DFT results

With r2SCAN+rVV10 shifted to the HSE06 gap, we obtain for C8H2CdCl2O4 (space group P21/c) a refractive index extrapolated to infinite wavelength of 1.86, an electronic part of the relative permittivity (ε_el) of 3.47, an index of refraction at 589 nm of 1.92, a Δn(λ → ∞) of 0.414, a 589 nm birefringence of 0.475 and an Abbe number V_d of 18.

With r2SCAN shifted to the HSE06 gap, we obtain for CsNbWO6 (space group Imma) a refractive index extrapolated to infinite wavelength of 2.19, an electronic part of the relative permittivity (ε_el) of 4.80, an index of refraction at 589 nm of 2.28, a Δn(λ → ∞) of 0.050, a 589 nm birefringence of 0.055 and an Abbe number V_d of 17.

With r2SCAN+rVV10 shifted to the HSE06 gap, we obtain for C24H24Cl6Cu2N4O8 (space group No. 2) a refractive index extrapolated to infinite wavelength of 1.68, an electronic part of the relative permittivity (ε_el) of 2.81, an index of refraction at 589 nm of 1.70, a Δn(λ → ∞) of 0.242, a 589 nm birefringence of 0.263 and an Abbe number V_d of 37.

Calculations on FeH2C8O8F12 (space group No. 2) with r2SCAN+U+rVV10 shifted to the HSE06 gap yield a refractive index extrapolated to infinite wavelength of 1.50, an electronic part of the relative permittivity (ε_el) of 2.25, an index of refraction at 589 nm of 1.52, a Δn(λ → ∞) of 0.080, a 589 nm birefringence of 0.089 and an Abbe number V_d of 37.

Calculations on ordered Ba0.5Sr0.5ZrO3 (space group No. 123) with r2SCAN shifted to the HSE06 gap yield a refractive index extrapolated to infinite wavelength of 2.00, an electronic part of the relative permittivity (ε_el) of 4.01, an index of refraction at 589 nm of 2.04, a Δn(λ → ∞) of 0.000, a 589 nm birefringence of 0.000 and an Abbe number V_d of 37.

With r2SCAN+rVV10 shifted to the HSE06 gap, we obtain for K2PdAs2Se6 (space group No. 147) a refractive index extrapolated to infinite wavelength of 3.23, an electronic part of the relative permittivity (ε_el) of 10.5, an index of refraction at 589 nm of 3.99, a Δn(λ → ∞) of 0.718, a 589 nm birefringence of 0.851 and a direct absorption onset at α = 1 μm⁻¹ of 1.20 eV.

Calculations on KOCN (space group No. 46) with r2SCAN shifted to the HSE06 gap yield a refractive index extrapolated to infinite wavelength of 1.58, an electronic part of the relative permittivity (ε_el) of 2.51, an index of refraction at 589 nm of 1.60, a Δn(λ → ∞) of 0.198, a 589 nm birefringence of 0.209 and an Abbe number V_d of 54.

Calculations on Eu2AmTaO6 (space group No. 14) with r2SCAN shifted to the HSE06 gap yield a refractive index extrapolated to infinite wavelength of 2.91, an electronic part of the relative permittivity (ε_el) of 8.46, an index of refraction at 589 nm of 1.84, a Δn(λ → ∞) of 0.686, a 589 nm birefringence of 0.800 and a direct absorption onset at α = 1 μm⁻¹ of 1.21 eV.

With r2SCAN+rVV10 shifted to the HSE06 gap, we obtain for TaO2Cl (space group No. 63) a refractive index extrapolated to infinite wavelength of 2.14, an electronic part of the relative permittivity (ε_el) of 4.57, an index of refraction at 589 nm of 2.20, a Δn(λ → ∞) of 0.189, a 589 nm birefringence of 0.228 and an Abbe number V_d of 23.

Calculations on Na2In(CO3)(PO4) (space group No. 11) with r2SCAN shifted to the HSE06 gap yield a refractive index extrapolated to infinite wavelength of 1.56, an electronic part of the relative permittivity (ε_el) of 2.44, an index of refraction at 589 nm of 1.58, a Δn(λ → ∞) of 0.075, a 589 nm birefringence of 0.078 and an Abbe number V_d of 62.

With r2SCAN+U shifted to the HSE06 gap, we obtain for MnVF4 (space group No. 65) a refractive index extrapolated to infinite wavelength of 1.53, an electronic part of the relative permittivity (ε_el) of 2.33, an index of refraction at 589 nm of 1.54, a Δn(λ → ∞) of 0.014, a 589 nm birefringence of 0.013 and an Abbe number V_d of 56.

Calculations on Mg2InVO6 (space group No. 146) with r2SCAN shifted to the HSE06 gap yield a refractive index extrapolated to infinite wavelength of 2.19, an electronic part of the relative permittivity (ε_el) of 4.81, an index of refraction at 589 nm of 2.31, a Δn(λ → ∞) of 0.100, a 589 nm birefringence of 0.122 and an Abbe number V_d of 13.

With r2SCAN+rVV10 shifted to the HSE06 gap, we obtain for Cs2Rb3KCl6 (space group No. 12) a refractive index extrapolated to infinite wavelength of 1.56, an electronic part of the relative permittivity (ε_el) of 2.42, an index of refraction at 589 nm of 1.57, a Δn(λ → ∞) of 0.001, a 589 nm birefringence of 0.001 and an Abbe number V_d of 50.

Calculations on Cs2KMnCl6 (space group No. 139) with r2SCAN+U+rVV10 shifted to the HSE06 gap yield a refractive index extrapolated to infinite wavelength of 1.75, an electronic part of the relative permittivity (ε_el) of 3.06, an index of refraction at 589 nm of 1.74, a Δn(λ → ∞) of 0.109, a 589 nm birefringence of 0.212 and a direct absorption onset at α = 1 μm⁻¹ of 1.73 eV.

With r2SCAN+U shifted to the HSE06 gap, we obtain for Co2O3 (space group R-3) a refractive index extrapolated to infinite wavelength of 2.56, an electronic part of the relative permittivity (ε_el) of 6.54, an index of refraction at 589 nm of 2.73, a Δn(λ → ∞) of 0.022, a 589 nm birefringence of 0.009 and an Abbe number V_d of 11.

With r2SCAN+rVV10 shifted to the HSE06 gap, we obtain for CsTbGeS4 (space group No. 4) a refractive index extrapolated to infinite wavelength of 2.19, an electronic part of the relative permittivity (ε_el) of 4.79, an index of refraction at 589 nm of 2.28, a Δn(λ → ∞) of 0.088, a 589 nm birefringence of 0.108 and an Abbe number V_d of 18.